First-principles data

orthorhombic ZrPd<sub>3</sub>Si<sub>3</sub> (Cmcm, orthorhombic) by r²SCAN → Fermi-level DOS projected onto Zr 4d orbitals (per eV per Zr atom) 0.54, Fermi-level DOS projected onto Pd 4d orbitals (per eV per Pd atom) 0.15, Fermi-level DOS projected onto Si 3p orbitals (per eV per Si atom) 0.20
La3FeSb (Pm-3m) by r2SCAN+rVV10 → Fermi-level DOS projected onto La 5d orbitals (per eV per La atom) 0.74, Fermi-level DOS projected onto La 4f orbitals (per eV per La atom) 0.092, Fermi-level DOS projected onto Fe 3d orbitals (per eV per Fe atom) 0.49, Fermi-level DOS projected onto Sb 5s orbitals (per eV per Sb atom) 0.008, Fermi-level DOS projected onto Sb 5p orbitals (per eV per Sb atom) 0.083
Ta6Mo5Co (Immm) by r²SCAN → Fermi-level DOS projected onto Ta 5d orbitals (per eV per Ta atom) 0.33, Fermi-level DOS projected onto Mo 4d orbitals (per eV per Mo atom) 0.60, Fermi-level DOS projected onto Co 3d orbitals (per eV per Co atom) 0.52
1T-TiSe2 (P-3m1) by r2SCAN+rVV10 → Fermi-level DOS projected onto Ti 3d orbitals (per eV per Ti atom) 0.35, Fermi-level DOS projected onto Se 4p orbitals (per eV per Se atom) 0.084